DFT results

According to HSE06 fit to orders, Monte Carlo, magnesium molybdenum oxide (Mg6Mo2O9) (P-31m) (transition: Néel) has a Néel temperature T_N from a fit to HSE06 energies of magnetic orderings of 780 K.

At the HSE06 fit to orders, Monte Carlo level, vanadium monoxide (VO) (Pbcm) (transition: Néel) shows a Néel temperature T_N from a fit to HSE06 energies of magnetic orderings of 946 K.